Calculated properties

| compound | space group | theory | plasmonic quality −ε1/ε2 at 633 nm | sunlight absorbed by an opaque piece [%] | daylight through a 10 nm film [%] | width of hyperbolic range [eV] | mean interband ε2 from 800 to 2500 nm |
|---|---|---|---|---|---|---|---|
| CuSc₃C₂ | P6₃/mmc, No. 194 | r2SCAN | 0.13 | 43 | 20 | 0.00 | 20 |
| AlLaCa | P6₃/mmc, No. 194 | r2SCAN | 0.10 | 44 | 25 | 0.00 | 31 |